Task: estimate the r2SCAN result for Zr2VRu5B2 (P4/mbm, #127).
Answer: plasma frequency 2.74 eV, rms Fermi velocity 3.56 ×10⁵ m/s, resistivity times mean free path 25.0 ×10⁻¹⁶ Ω m², lowest plasma frequency 2.70 eV, highest plasma frequency 2.81 eV and resistivity times mean free path along best axis 22.7 ×10⁻¹⁶ Ω m²

Task: estimate the r2SCAN result for alpha-B2O3 (P3121).
Answer: r2SCAN gap without the coupling 7.35 eV
Measurements on it find a band gap of 9.0 eV (α, hexagonal).

Q: What does r2SCAN give for Pr11Ni4In9(100) (Cmmm, #65) (2 In (out of Ni2In2) termination above 2 Pr, Pr, 2 Ni (out of Ni2In2) and 2 In)?
A: The surface energy is 1.1 J/m².

Q: What does r2SCAN give for Ba14Rh3Ag6 (P3m1, #156)?
A: The states at the Fermi level per eV per atom of its element (Ba 5d) is 0.72, the states at the Fermi level per eV per atom of its element (Rh 4d) is 0.14 and the states at the Fermi level per eV per atom of its element (Ag 4d) is 0.016.